Calculated properties

With r²SCAN+U, we obtain for Ba4SrFe3O12 in Im-3m a site-projected magnetic moment of Fe of 3.11 μB.